Calculated properties

crystal & functional & remark & result & observed \\
\hline
P-4m2 CdZnTe2(100) [zincblende (110)] on Fd-3m C(110) & r2SCAN+rVV10 with HSE06 band edges & - & ΔE$_{c}$ (CdZnTe$_{2}$ relative to C) -3.58 eV & - \\
beryllium telluride (110) on aluminum arsenide (110) & r2SCAN+rVV10 & this method missed its lab check & ΔE$_{c}$ (BeTe relative to AlAs) 0.67 eV & - \\
silicon(110) on germanium(110), lattice match 3 & r2SCAN+rVV10 & this method missed its lab check & ΔE$_{c}$ (Si relative to Ge) -0.48 eV & the interface of Si with Ge: conduction band offset 0.222 eV (in size, 298 K, n-Ge on p-Si heterojunction, capacitance-voltage) \\
aluminum antimonide (110) on gallium antimonide (110) & HSE & this method missed its lab check & ΔE$_{c}$ (AlSb relative to GaSb) 0.51 eV & the interface of GaSb with AlSb: conduction band offset 0.487 eV (AlSb's edge is the higher, 300 K) \\